At the DFT-PBEsol level, Al3 As1 In1 N3 (space group No. 6) shows a wavenumber of the lowest-lying optical phonon at the Brillouin zone centre (negative if imaginary) of 90.68 cm⁻¹, an α_V/3 (300 K) of 4.516 10⁻⁶/K, a macroscopic Grüneisen parameter at 300 K of 0.809, a constant-pressure heat capacity at 300 K of 150.88 J/(mol K) and a S_298.15 of 148.40 J/(mol K).
At the DFT-PBEsol level, C3 Si2 Ta1 (space group No. 156) shows a wavenumber of the lowest-lying optical phonon at the Brillouin zone centre (negative if imaginary) of 83.44 cm⁻¹, an α_V/3 (300 K) of 2.241 10⁻⁶/K, a macroscopic Grüneisen parameter at 300 K of 0.617, a constant-pressure heat capacity at 300 K of 97.44 J/(mol K) and a S_298.15 of 85.92 J/(mol K).